Within r2SCAN+rVV10 with HSE06 band edges, a S antisite on the W site in ordered W0.5Mo0.5S2 (space group P-6m2, No. 187) is found to have an ε(0/1−) − E_v of 0.92 eV and an E_c − ε(0/1−) of 0.45 eV.

The Al self-interstitial in Al2 Ca1 O4 (space group P21/m, No. 11) was studied in r2SCAN with HSE06 band edges, where its ε(3+/2+) − E_v equals 3.16 eV, its E_c − ε(3+/2+) equals 3.72 eV, its ε(2+/1+) − E_v equals 4.06 eV, its E_c − ε(2+/1+) equals 2.82 eV, its ε(1+/0) − E_v equals 6.03 eV and its E_c − ε(1+/0) equals 0.85 eV.

Within DFT-PBEsol, Al6 Co1 Ni2 Pt1 Ru2 (space group I4mm, No. 107) is found to have a mixing energy relative to RuPtNiAl3 and RuCoNiAl3 in the P4mm structure of -0.037 meV/atom, a Poisson's ratio (Voigt–Reuss–Hill average) of 0.281, a longitudinal acoustic velocity (polycrystalline average) of 6.343 km/s, a transverse acoustic velocity v_T in polycrystalline form of 3.502 km/s and a θ_D^el of 499.1 K.

Within DFT-PBEsol, ordered Au2Sn0.5Si0.5Bi2 (space group Pm, No. 6) (+1.5% biaxial strain in the (001) plane) (remark: doubtful) is found to have a total energy per atom referenced to zero strain of 1.947 meV/atom.

Within DFT (LDA), As1 B2 P1 (space group P-4m2, No. 115) (3 + 3 superlattice) is found to have an atomic volume of 12.4 Å^3/atom.

As1 Ca1 Li2 P1 (space group Fmm2, No. 42) (Fmm2 order) was studied in DFT (r2SCAN), where its electronic DOS in a window of about ±0.4 eV centered on the Fermi energy equals 0.106 states/eV per atom and its energy relative to the I4mm ordering equals -1.018 meV/atom.

Within DFT (r2SCAN), Fe on Ga's site next to Mg on Ga's site in wurtzite GaN (space group P63mc) is found to have an ε(0/1−) − E_v of 0.53 eV.

Ga3 La1 Mg9 (space group C2/m, No. 12) was studied in DFT (r2SCAN), where its modulus of rigidity (G) equals 31.9 GPa, its Young's modulus (Y) equals 78.2 GPa, its Poisson's ratio equals 0.23, its crystal density equals 3.35 g cm⁻³, its B equals 47.9 GPa and its universal anisotropy factor A_U equals 0.18.

The neutral As self-interstitial in As1 Ca1 Mg2 P1 (space group P3m1, No. 156) (30-atom cell) was studied in DD-RSH-CAM, where its calculated largest eigenvalue gap in the neighborhood of the Fermi level equals 1.110 eV, its calculated ε(lowest unoccupied) − ε(highest occupied) equals 0.000 eV, its net spin magnetic moment per cell equals 1 μB and its largest atomic spin magnetic moment equals 0.211 μB.

Bi4 Pt4 Ti3 (space group I-42m, No. 121) was studied in GW (G0W0@HSE06), where its calculated band gap equals 0.71 eV.

Ir1 O4 Rh1 (space group Cmmm, No. 65) was studied in DFT (r2SCAN), where its θ_CW equals 20 K.

Within DFT (r2SCAN), B2 TiCo (space group Pm-3m, No. 221) is found to have a N_3d(E_F) of Ti in states/(eV·Ti atom) of 0.78 and a N_3d(E_F) of Co in states/(eV·Co atom) of 0.19.